With r²SCAN, we obtain for Sc₂Cu₃Ga (Fmmm, No. 69) a states at the Fermi level of 0.60 per eV per atom. Calculations on La₆In₂Ge (P6̄2m, No. 189) with r²SCAN yield a states at the Fermi level of 0.73 per eV per atom. Calculations on NiRuIr (Ama2) with r²SCAN yield a states at the Fermi level of 1.22 per eV per atom. Calculations on Y₃Pd₄Al₇ (C2/m, No. 12) with r²SCAN yield a states at the Fermi level of 0.47 per eV per atom. With r²SCAN, we obtain for CeNiIn₄ (Cmcm, No. 63) a states at the Fermi level of 0.40 per eV per atom. With r2SCAN+rVV10, we obtain for Sr₂Sn₂Bi (P4/mbm, No. 127) a states at the Fermi level of 0.26 per eV per atom. Calculations on Sr2IrPt3Sb4 (P-4m2) with r²SCAN yield a states at the Fermi level of 0.57 per eV per atom. Calculations on BaPt₆B₂ (P6/mmm, No. 191) with r²SCAN yield a states at the Fermi level of 0.27 per eV per atom. With r²SCAN, we obtain for Sc₂MgAl₉ (P4/mmm, No. 123) a states at the Fermi level of 0.36 per eV per atom. With r²SCAN, we obtain for Mn₄Pd₅Cu (Pmmm, No. 47) a states at the Fermi level of 0.17 per eV per atom. Calculations on NbMo₂B₄ (Immm, No. 71) with r²SCAN yield a states at the Fermi level of 0.34 per eV per atom. Calculations on IrZn₅ (Cmmm, No. 65) with r²SCAN yield a states at the Fermi level of 0.28 per eV per atom. Calculations on La₄SbAs₂S (Imma, No. 74) with r2SCAN+rVV10 yield a states at the Fermi level of 0.29 per eV per atom. Calculations on BaLa₂YRu (P4/mmm, No. 123) with r²SCAN yield a states at the Fermi level of 0.97 per eV per atom. Calculations on TiFeSn (Pnma, No. 62) with r²SCAN yield a states at the Fermi level of 0.40 per eV per atom. With r²SCAN, we obtain for CrZn2Al8 (C2/m) a states at the Fermi level of 0.35 per eV per atom. Calculations on Ba₂Zn₃Al₅ (Ibam, No. 72) with r²SCAN yield a states at the Fermi level of 0.39 per eV per atom. With r²SCAN, we obtain for Ta₂IrB₂ (Immm, No. 71) a states at the Fermi level of 0.42 per eV per atom. With r²SCAN, we obtain for La₂Rh₂Zn₁₅ (R3̄m, No. 166) a states at the Fermi level of 0.35 per eV per atom. With r²SCAN, we obtain for SrMg₂ZnGa (I4mm, No. 107) a states at the Fermi level of 0.63 per eV per atom. Calculations on Mg3Pt (P63cm) with r²SCAN yield a states at the Fermi level of 0.46 per eV per atom. Calculations on CaAuAl (Pnma, No. 62) with r²SCAN yield a states at the Fermi level of 0.34 per eV per atom. With r²SCAN, we obtain for YAuPb (F4̄3m, No. 216) a states at the Fermi level of 0.034 per eV per atom. With r²SCAN, we obtain for Sc₂Ir₅B₂P (P4/mbm, No. 127) a states at the Fermi level of 0.21 per eV per atom. Calculations on TmCo₄B (P6/mmm, No. 191) with r²SCAN yield a states at the Fermi level of 0.58 per eV per atom. With r²SCAN, we obtain for Y3FeSi3 (C2/m) a states at the Fermi level of 0.49 per eV per atom. With r²SCAN, we obtain for Cs2LaCu3F12 (R-3m) a states at the Fermi level of 0.037 per eV per atom. With r²SCAN, we obtain for B2 RuGa (Pm-3m) a states at the Fermi level of 0.88 per eV per atom. Calculations on Pd₂Pt₃Ag (P4/mmm, No. 123) with r²SCAN yield a states at the Fermi level of 1.13 per eV per atom. Calculations on Sr₄Pd₃Sn (Pmm2, No. 25) with r²SCAN yield a states at the Fermi level of 0.54 per eV per atom. With r²SCAN, we obtain for ScCuGe (P6̄2m, No. 189) a states at the Fermi level of 0.15 per eV per atom. Calculations on La4Ir2Au5 (P2/m) with r²SCAN yield a states at the Fermi level of 0.47 per eV per atom.